Crystal, Symmetry, Case, Theory, Remark, Result
Zr3SeTe5, "P3m1, #156", -1.6% (0001) biaxial strain, HSE12, -, calculated band gap 0.0 eV
"melt-quenched amorphous La2O3-SiO2-Al2O3 (41.3 mol% SiO2 and 16.7 mol% Al2O3, balance La2O3)", -, -, r2SCAN+rVV10, a learned potential made the glass, density 4.90 g/cm³
marcasite-type CuSe2, -, -, r2SCAN meta-GGA, -, mean interband ε2 from 800 to 2500 nm 11
B4H10, "P21/c, #14", -, r2SCAN+rVV10, -, "electrons per atom (filled shells, B 2p) 2.5; band centre from the valence band top (filled shells, B 2p) -2.45 eV; electrons per atom (filled shells, H 1s) 0.9; band centre from the valence band top (filled shells, H 1s) -2.93 eV"